Calculated properties

Compound & Symmetry & System & Theory & Lowest optical phonon frequency at Γ (imaginary shown as negative) [cm^-1] \\
\hline
WSSe & R3m & +1.5% biaxial strain in the (0001) plane, other dimensions held & rev-vdW-DF2 & 197.0 \\
gamma-TiCu & - & -3% biaxial strain in the (110) plane & r2SCAN & 168.7 \\